crystal & theory & remark & result \\
\hline
orthorhombic ZrGeTe$_4$ (010) contacted by hexagonal NiAs (10$\bar{1}$1) & r²SCAN+rVV10 with HSE06 band edges & this method failed a lab check: a barrier's change between two metals on one substrate & Schottky barrier Φ$_n$ 0.51 eV \\
ZnTiO$_3$ (0001)–AgMg (110) interface & r²SCAN+rVV10 with HSE06 band edges & - & Schottky barrier Φ$_n$ 0.84 eV \\
CoPt/4H-SiC (000$\bar{1}$) interface & r²SCAN with HSE06 band edges & this method failed its lab check & Schottky barrier Φ$_n$ 1.05 eV; Schottky barrier Φ$_p$ 2.08 eV \\
ML WSe$_2$/Sc (0001) interface & r²SCAN+rVV10 with HSE06 band edges & the sheet didn't stay whole; this method failed a lab check: a barrier's change between two contacts, against spectra & Schottky barrier Φ$_n$ 0.540 eV; Schottky barrier Φ$_p$ 1.21 eV \\
trigonal MgBr$_2$ (0001) contacted by hexagonal La (0001) & r²SCAN+rVV10 with HSE06 band edges & this method failed a lab check: a barrier's change between two metals on one substrate & Schottky barrier Φ$_n$ 0.01 eV; Schottky barrier Φ$_p$ 5.45 eV \\
CuSe$_2$/GaN (000$\bar{1}$) interface & r²SCAN with HSE06 band edges & this method failed its lab check & Schottky barrier Φ$_n$ 2.15 eV; Schottky barrier Φ$_p$ 1.01 eV \\
trigonal GaAsO$_4$ (01$\bar{1}$2) contacted by face-centered cubic Au (111) & r²SCAN+rVV10 with HSE06 band edges & this method failed a lab check: a barrier's change between two metals on one substrate & Schottky barrier Φ$_n$ 1.76 eV; Schottky barrier Φ$_p$ 3.55 eV \\
P63/mmc Ta4AlC3(0001) on Pm-3m SrTiO3(100) & r²SCAN+rVV10 with HSE06 band edges & this method failed a lab check: a barrier's change between two metals on one substrate & Schottky barrier Φ$_n$ 0.07 eV; Schottky barrier Φ$_p$ 3.26 eV \\